First-principles data

r²SCAN+rVV10 gives In2TbKCl6 (R3, rhombohedral) a mean Bader atomic volume of potassium of 20.9 Å³, a mean Bader atomic volume of terbium of 15.6 Å³, a mean Bader atomic volume of indium of 33.8 Å³ and a mean Bader atomic volume of chlorine of 33.7 Å³.
r2SCAN meta-GGA gives NbCuF6 (P-31c, trigonal) a mean Bader atomic volume of copper of 11.2 Å³, a mean Bader atomic volume of niobium of 8.9 Å³ and a mean Bader atomic volume of fluorine of 14.6 Å³.